Crystal  Space group  Method  Volume [Å³ per atom]
Sr(HCO$_{2}$)(OH)  P-1, no. 2  r2SCAN  13.5